Sr₂CaRhO₆ in P2₁/c
functional: r2SCAN
convex hull distance ΔE_hull: 0.0 meV/atom
cohesive energy: 5.05 eV per atom
calculated density: 5.04 g/cm³

Ca₄AsPO in I4mm
functional: r2SCAN
convex hull distance ΔE_hull: 1 meV/atom
cohesive energy: 4.42 eV per atom
calculated density: 3.02 g/cm³

MnSe₃O₉ in Cc
functional: r²SCAN+U
convex hull distance ΔE_hull: 116 meV/atom
calculated density: 3.53 g/cm³

SrLaAuTe3 in Pnma
functional: r²SCAN+rVV10
convex hull distance ΔE_hull: 45 meV/atom
cohesive energy: 4.37 eV per atom
calculated density: 7.13 g/cm³
formation enthalpy with spin-orbit coupling: -1.449 eV per atom

SrCaMnS₃ in Pnma
functional: r2SCAN
convex hull distance ΔE_hull: 63 meV/atom
cohesive energy: 4.61 eV per atom
calculated density: 3.37 g/cm³

K₃Na₂SnAs₃ in Cmce
functional: r²SCAN+rVV10
convex hull distance ΔE_hull: 0.0 meV/atom
cohesive energy: 2.58 eV per atom
calculated density: 3.22 g/cm³
formation enthalpy with spin-orbit coupling: -0.613 eV per atom

MgMnSb₂S₄Br₂ in C2/m
functional: r²SCAN+rVV10
convex hull distance ΔE_hull: 0.0 meV/atom
cohesive energy: 3.53 eV per atom
calculated density: 4.41 g/cm³
formation enthalpy with spin-orbit coupling: -0.909 eV per atom

Bi₃CuO₆ in P2/m
functional: r2SCAN
convex hull distance ΔE_hull: 56 meV/atom
cohesive energy: 3.87 eV per atom
calculated density: 8.94 g/cm³
formation enthalpy with spin-orbit coupling: -0.948 eV per atom

Ag(VO)₂(PO₄)₂ in P2₁/c
functional: r²SCAN+U
convex hull distance ΔE_hull: 0.0 meV/atom
calculated density: 3.97 g/cm³

K₃BN₂ in R3̄c
functional: r2SCAN
convex hull distance ΔE_hull: 0.0 meV/atom
cohesive energy: 3.61 eV per atom
calculated density: 2.26 g/cm³

P3N3Br3F3 in Cmc21
functional: r²SCAN+rVV10
convex hull distance ΔE_hull: 29 meV/atom
cohesive energy: 3.83 eV per atom
calculated density: 3.03 g/cm³

GdVO₃ in P1̄
functional: r²SCAN+U
convex hull distance ΔE_hull: 163 meV/atom
calculated density: 6.78 g/cm³
lab value: GdVO3 (perovskite, Pnma): density = 7.41 g/cm³ (from unit-cell volume)

LiV₂O₂F₃ in Cc
functional: r²SCAN+U
convex hull distance ΔE_hull: 59 meV/atom
calculated density: 3.80 g/cm³

BaPaPO₂ in P4mm
functional: r2SCAN
convex hull distance ΔE_hull: 39 meV/atom
cohesive energy: 6.28 eV per atom
calculated density: 6.65 g/cm³
formation enthalpy with spin-orbit coupling: -2.803 eV per atom

CsCoPuCl6 in C2
functional: r²SCAN+U
convex hull distance ΔE_hull: 38 meV/atom
calculated density: 3.46 g/cm³

Cs₂TlInF₆ in Fm3̄m
functional: r2SCAN
convex hull distance ΔE_hull: 0.0 meV/atom
cohesive energy: 3.88 eV per atom
calculated density: 5.49 g/cm³
formation enthalpy with spin-orbit coupling: -2.752 eV per atom